Simulation summary

## trigonal Sn9W4Se4S19 (P3)
HSE06 with spin-orbit coupling results
HSE06+SOC band gap: 0.53 eV
spin splitting at the top of the valence band with the HSE06 hybrid functional: 495 meV
CB-edge spin splitting Δ_c from HSE06: 0.000 meV
CBM k-linear spin-splitting strength (HSE06+SOC): 0.04 eV Å
Rashba contribution to the spin texture at the conduction band edge (HSE06): 0.00 %
valley splitting at the valence band maximum (HSE06): 495 meV

## Cs3TlPb2(CO3)2AtF3 (P-6m2)
HSE06 with spin-orbit coupling results
HSE06+SOC band gap: 1.87 eV
spin splitting at the top of the valence band with the HSE06 hybrid functional: 972 meV
HSE06 lowest direct band gap minus fundamental band gap, both including spin–orbit coupling: 0.00 eV
valley splitting at the valence band maximum (HSE06): 972 meV

## trigonal Bi2AsTe2SI3 (P3m1)
HSE06 with spin-orbit coupling results
HSE06+SOC band gap: 0.27 eV
spin splitting at the top of the valence band with the HSE06 hybrid functional: 136 meV
CB-edge spin splitting Δ_c from HSE06: 417 meV
CBM k-linear spin-splitting strength (HSE06+SOC): 2.54 eV Å
Rashba contribution to the spin texture at the conduction band edge (HSE06): 100 %
uniaxial spin fraction at the CB edge (HSE06): 50 %